Calculated properties

Crystal  Symmetry  Case  Functional  Remark  Result
triclinic C₁₀H₁₀O₄  #2  -  hybrid DFT (HSE06)  -  computed band-gap energy 2.5 eV
Na6TeO6  R-3  -  DFT (r2SCAN)  -  distance between the nearest tellurium and oxygen atoms 1.97 Å; distance between the nearest sodium and oxygen atoms 2.26 Å
monoclinic MoO₃₃Ta₁₂  #5  -  DFT (r2SCAN)  -  E(VB) − E(VB−1) 0.23 eV
Ba3SrMg4  P4/mmm  +3% uniaxial strain along [001]  DFT (LDA)  -  cell volume per atom 36 Å³/atom
rhombohedral BaH₄Ti  #166  -  DFT-PBEsol  -  calculated density 4.672 g/cc; average nearest-neighbour interatomic distance 2.002 Å; unit-cell edge length a 3.444 Å; unit cell dimension c 19.65 Å; average Ba-site bond length (8 nearest neighbors) 2.552 Å
amorphous ZnO-SnO₂-In₂O₃ (molar ratio 64.5:26.2:9.3)  -  -  DFT (r2SCAN)  a learned potential made the glass  total dielectric constant (electronic + ionic) 14.182
orthorhombic Ni₃Pt  #25  -  DFT (r2SCAN)  -  calculated density 12.8 g/cc
Sc8RhZn2  C2/m  -  DFT (r2SCAN)  -  magnetic moment at the Rh site 0.05 μ_B
triclinic Ba₂C₄N₄O₄  #2  at 300 K  DFT (r2SCAN)  -  force from third-order IFCs as % of that from second-order IFCs at classical thermal displacements 13
monoclinic S₂SeSnTaTe  #8  -  rVV10  -  heat of formation -0.5 eV per atom
triclinic C₂₄H₁₂Br₂O₆  #2  -  hybrid DFT (HSE06)  -  computed band-gap energy 4.5 eV
orthorhombic La₃Tl₅  #63  -  DFT (r2SCAN)  -  volume-specific absorption cross-section σ_abs/V of a small sphere in H₂O (400–700 nm) 17 μm²/μm³; volume-specific absorption cross-section σ_abs/V of a small sphere in H₂O (700–1350 nm) 4.8 μm²/μm³